First-principles data

- tetragonal ScVO$_4$(101)/cubic Si(110) heterojunction: r²SCAN+rVV10 with HSE06 band edges VBO (ScVO$_4$ relative to Si) -3.17 eV, CBO (ScVO$_4$ relative to Si) -0.151 eV
- tetragonal MgF$_2$(101)/orthorhombic As$_2$SO$_6$(001) heterojunction: r²SCAN+rVV10 with HSE06 band edges VBO (MgF$_2$ relative to As$_2$SO$_6$) -2.18 eV, CBO (MgF$_2$ relative to As$_2$SO$_6$) 1.73 eV
- tetragonal Ba$_3$TiS$_5$(001)/tetragonal Sr$_2$ZnN$_2$(001) heterojunction: r²SCAN+rVV10 with HSE06 band edges VBO (Ba$_3$TiS$_5$ relative to Sr$_2$ZnN$_2$) -1.48 eV, CBO (Ba$_3$TiS$_5$ relative to Sr$_2$ZnN$_2$) -0.901 eV
- perovskite YScO$_3$(100)/rock-salt KF(100) heterojunction: r²SCAN+rVV10 with HSE06 band edges VBO (YScO$_3$ relative to KF) 3.23 eV, CBO (YScO$_3$ relative to KF) 1.13 eV
- orthorhombic Sr$_2$In$_2$O$_5$(100)/tetragonal ZnSiAs$_2$(101) heterojunction: r²SCAN+rVV10 with HSE06 band edges VBO (Sr$_2$In$_2$O$_5$ relative to ZnSiAs$_2$) -0.61 eV, CBO (Sr$_2$In$_2$O$_5$ relative to ZnSiAs$_2$) -0.01 eV
- Pnma GdAlO3(110) on Pna21 BeSiN2(010): r²SCAN+rVV10 with HSE06 band edges (remark: 4f levels left out) VBO (GdAlO$_3$ relative to BeSiN$_2$) -1.95 eV, CBO (GdAlO$_3$ relative to BeSiN$_2$) -1.62 eV
- orthorhombic Sb$_2$S$_3$(100)/sulvanite-type Cu$_3$VSe$_4$(110) heterojunction: r²SCAN+rVV10 with HSE06 band edges VBO (Sb$_2$S$_3$ relative to Cu$_3$VSe$_4$) -1.18 eV, CBO (Sb$_2$S$_3$ relative to Cu$_3$VSe$_4$) -1.10 eV
- rhombohedral SrCN$_2$(11$\bar{2}$0)/scheelite CaWO$_4$(112) heterojunction: r²SCAN+rVV10 with HSE06 band edges VBO (SrCN$_2$ relative to CaWO$_4$) 2.58 eV, CBO (SrCN$_2$ relative to CaWO$_4$) 1.40 eV
- α-SnWO$_4$(100)/tetragonal Zr$_3$GeO$_8$(101) heterojunction: r²SCAN+rVV10 with HSE06 band edges VBO (SnWO$_4$ relative to Zr$_3$GeO$_8$) 2.11 eV, CBO (SnWO$_4$ relative to Zr$_3$GeO$_8$) -1.83 eV
- cubic CaSe(100)/cubic PbS(100) heterojunction: r²SCAN+rVV10 with HSE06 band edges VBO (CaSe relative to PbS) -0.950 eV, CBO (CaSe relative to PbS) 1.45 eV
- P-4m2 AlInP2(100) [zincblende (110)] on F-43m ZnSe(110): HSE06 (remark: not checked against measurements) VBO (AlInP$_2$ relative to ZnSe) 0.54 eV, CBO (AlInP$_2$ relative to ZnSe) 0.38 eV
- tetragonal ZrO$_2$(100)/cubic PbSe(110) heterojunction: r²SCAN+rVV10 with HSE06 band edges VBO (ZrO$_2$ relative to PbSe) -3.15 eV, CBO (ZrO$_2$ relative to PbSe) 2.23 eV
- P63mc CdS(10-10) on I41/a BaWO4(101): r²SCAN+rVV10 with HSE06 band edges VBO (CdS relative to BaWO$_4$) 1.62 eV, CBO (CdS relative to BaWO$_4$) -2.41 eV
- trigonal HfSe$_2$(0001)/tetragonal SnO$_2$(100) heterojunction: r²SCAN+rVV10 with HSE06 band edges VBO (HfSe$_2$ relative to SnO$_2$) 2.87 eV, CBO (HfSe$_2$ relative to SnO$_2$) 1.01 eV
- orthorhombic KO(110)/hexagonal BeO(11$\bar{2}$0) heterojunction: r²SCAN+rVV10 with HSE06 band edges VBO (KO relative to BeO) 2.74 eV, CBO (KO relative to BeO) -2.62 eV
- hexagonal CuAlO$_2$(10$\bar{1}$0)/kesterite Cu$_2$ZnSnS$_4$(100) heterojunction: r²SCAN+rVV10 with HSE06 band edges VBO (CuAlO$_2$ relative to Cu$_2$ZnSnS$_4$) -0.22 eV, CBO (CuAlO$_2$ relative to Cu$_2$ZnSnS$_4$) 1.96 eV
- zircon-type TbVO$_4$(100)/hexagonal MoTe$_2$(0001) heterojunction: r²SCAN+rVV10 with HSE06 band edges (remark: 4f levels left out) VBO (TbVO$_4$ relative to MoTe$_2$) -3.34 eV, CBO (TbVO$_4$ relative to MoTe$_2$) -0.0924 eV
- Pbcn CaNb2O6(100) on I4/mcm Ba3SiO5(110): r²SCAN+rVV10 with HSE06 band edges VBO (CaNb$_2$O$_6$ relative to Ba$_3$SiO$_5$) -0.99 eV, CBO (CaNb$_2$O$_6$ relative to Ba$_3$SiO$_5$) -0.65 eV
- tetragonal Ag$_4$SiO$_4$(111)/rhombohedral CdCN$_2$(01$\bar{1}$2) heterojunction: r²SCAN+rVV10 with HSE06 band edges VBO (Ag$_4$SiO$_4$ relative to CdCN$_2$) -0.552 eV, CBO (Ag$_4$SiO$_4$ relative to CdCN$_2$) -2.35 eV
- pyrite-type RuSe$_2$(100)/cubic SrO(100) heterojunction: r²SCAN+rVV10 with HSE06 band edges VBO (RuSe$_2$ relative to SrO) -0.198 eV, CBO (RuSe$_2$ relative to SrO) -3.75 eV
- orthorhombic BaTiO$_3$(010)/cubic La$_2$O$_3$(110) heterojunction: r²SCAN+rVV10 with HSE06 band edges VBO (BaTiO$_3$ relative to La$_2$O$_3$) -0.28 eV, CBO (BaTiO$_3$ relative to La$_2$O$_3$) -1.67 eV
- monoclinic ZrSe$_3$(101)/SiO$_2$(101) [P4$_3$2$_1$2] heterojunction: r²SCAN+rVV10 with HSE06 band edges VBO (ZrSe$_3$ relative to SiO$_2$) 3.37 eV, CBO (ZrSe$_3$ relative to SiO$_2$) -3.27 eV
- tetragonal ZnF$_2$(100)/monoclinic LuNbO$_4$(110) heterojunction: r²SCAN+rVV10 with HSE06 band edges VBO (ZnF$_2$ relative to LuNbO$_4$) -2.46 eV, CBO (ZnF$_2$ relative to LuNbO$_4$) -1.51 eV
- cubic CdTe(100)/orthorhombic Si$_2$CN$_4$(100) heterojunction: r²SCAN+rVV10 with HSE06 band edges VBO (CdTe relative to Si$_2$CN$_4$) 1.39 eV, CBO (CdTe relative to Si$_2$CN$_4$) -3.09 eV
- trirutile Bi$_2$MgO$_6$(110)/cubic Ge(110) heterojunction: r²SCAN+rVV10 with HSE06 band edges VBO (Bi$_2$MgO$_6$ relative to Ge) -1.77 eV, CBO (Bi$_2$MgO$_6$ relative to Ge) -1.37 eV
- cubic C(100)/monoclinic ZnWO$_4$(110) heterojunction: r²SCAN+rVV10 with HSE06 band edges VBO (C relative to ZnWO$_4$) 2.30 eV, CBO (C relative to ZnWO$_4$) 3.26 eV
- orthorhombic FeP$_2$(001)/foordite SnNb$_2$O$_6$(100) heterojunction: r²SCAN+rVV10 with HSE06 band edges VBO (FeP$_2$ relative to SnNb$_2$O$_6$) 0.99 eV, CBO (FeP$_2$ relative to SnNb$_2$O$_6$) 0.13 eV
- P4/nmm SnO(001) on F-43m CdS(100): r²SCAN+rVV10 with HSE06 band edges VBO (SnO relative to CdS) 1.01 eV, CBO (SnO relative to CdS) -0.86 eV
- F-43m BP(110) on Pm-3m SrTiO3(110): r²SCAN+rVV10 with HSE06 band edges VBO (BP relative to SrTiO$_3$) 2.76 eV, CBO (BP relative to SrTiO$_3$) 1.38 eV
- tetragonal BiOCl(001)/orthorhombic PtF$_4$(010) heterojunction: r²SCAN+rVV10 with HSE06 band edges VBO (BiOCl relative to PtF$_4$) 2.03 eV, CBO (BiOCl relative to PtF$_4$) 2.09 eV
- tetragonal Ba$_2$PbO$_4$(001)/cubic K$_2$SnCl$_6$(100) heterojunction: r²SCAN+rVV10 with HSE06 band edges VBO (Ba$_2$PbO$_4$ relative to K$_2$SnCl$_6$) 2.36 eV, CBO (Ba$_2$PbO$_4$ relative to K$_2$SnCl$_6$) 1.08 eV
- sulvanite-type Cu$_3$TaTe$_4$(110)/spinel ZnCr$_2$O$_4$(110) heterojunction: r²SCAN+rVV10 with HSE06 band edges VBO (Cu$_3$TaTe$_4$ relative to ZnCr$_2$O$_4$) 1.91 eV, CBO (Cu$_3$TaTe$_4$ relative to ZnCr$_2$O$_4$) -0.71 eV